- MnW3O12 (P-1): r2SCAN+U volume of the conventional unit cell 407.4 Å³, number of atoms in the cell 32
- In3Ag4Au (No. 187): r²SCAN volume of the conventional unit cell 162.4 Å³, number of formula units Z 1
- ZnBiO2I (No. 11): r2SCAN+rVV10 volume of the conventional unit cell 210.3 Å³, number of formula units Z 2
- Ni3PtSi4 (No. 36): PET-OMAD-S (machine-learned potential) volume of the conventional unit cell 405.0 Å³, number of atoms in the cell 32, volume per atom 12.66 Å³
- CuLi5O3 (No. 10): r2SCANh volume of the conventional unit cell (Z = 1) 87.39 Å³, volume per atom 9.710 Å³
- AgBaAsTe3 (No. 11): HSE volume of the conventional unit cell 375.7 Å³, number of formula units Z 2
- PtCo3Si4 (No. 146): PET-OMat-S (machine-learned potential) volume of the conventional unit cell (hexagonal axes, 24 atoms) 283.4 Å³, volume per atom 11.81 Å³
- CdNa2Ge2S6 (No. 9): PBE0 volume of the conventional unit cell (44 atoms) 1090 Å³
- PtAu2Zn (I-4m2): r²SCAN volume of the conventional unit cell (8 atoms) 127.7 Å³
- LiAs (No. 19): r²SCAN volume of the conventional unit cell 297.6 Å³, number of atoms in the cell 16
- Fe2LiNa2O5 (No. 1): r²SCAN volume of the conventional unit cell 119.9 Å³, number of formula units Z 1
- CuIr2 (No. 140): GGA-PBEsol volume of the conventional unit cell 161.5 Å³, number of formula units Z 4, volume per atom 13.46 Å³
- CrScCa2O6 (No. 14): r2SCAN+U volume of the conventional unit cell (20 atoms) 225.8 Å³
- Mo4Ta2B3C (No. 38): r²SCAN volume of the conventional unit cell 232.4 Å³, number of formula units Z 2, volume per atom 11.62 Å³
- SnHf2Se6 (No. 162): r2SCAN+D3(BJ) volume of the conventional unit cell (9 atoms) 233.4 Å³
- MgBaC2O6 (No. 148): BLYP volume of the conventional unit cell (hexagonal axes, 30 atoms) 396.3 Å³